DFT results

Q: What does Stillinger-Weber (force field) give for ordered HgS0.25Se0.75 (Cm)?
A: The cell volume (16 atoms) is 437.5 Å³.

Task: estimate the GGA-PBEsol result for W2TiSi3 (Cm).
Answer: cell volume V (12 atoms) 172.2 Å³

Q: What does r²SCAN give for CuBe8Ge4Si3P16 (I-4)?
A: The volume of the conventional unit cell is 1089 Å³ and the number of atoms in the cell is 64.

Task: estimate the PET-MAD-S 1.6+D3(BJ) (machine-learned potential) result for Sr2RuH6 (Fm-3m).
Answer: volume of the unit cell (Z = 4) 427.7 Å³

Q: What does DFT-LDA give for FePtNi2 (Fm-3m) (remark: doubtful: a missing or small moment may come from starting with too little spin, or none)?
A: The volume of the conventional unit cell is 180.9 Å³ and the number of formula units Z is 4.

Q: What does SevenNet-l3i5 (machine-learned potential) give for YCuSnS3 (P21/m)?
A: The volume of the unit cell (12 atoms) is 264.3 Å³.

Task: estimate the MACE-MPA-0 (machine-learned potential) result for Mn4Al3In (I4/mmm) (remark: doubtful: it relaxed to a cell whose proportions differ from the given one's by over 8%).
Answer: unit cell volume (16 atoms) 230.0 Å³

Task: estimate the GGA-PBEsol result for CdBe4S5 (R3m).
Answer: cell volume V (hexagonal axes) 480.2 Å³, number of formula units Z 3 and volume per atom 16.01 Å³

Q: What does r²SCAN give for La2HfSe5 (Pnma)?
A: The cell volume (32 atoms) is 801.0 Å³.

Q: What does r2SCAN+rVV10 give for RbGaSb4 (Pnma)?
A: The conventional cell volume is 809.5 Å³, the number of atoms in the cell is 24 and the volume per atom is 33.73 Å³.

Q: What does GGA-PBEsol give for PtSn4-type IrSn4?
A: The cell volume V (Z = 4) is 455.0 Å³.

Q: What does r2SCAN+rVV10 give for Sr3Ir (P-31m)?
A: The conventional cell volume (Z = 2) is 337.9 Å³.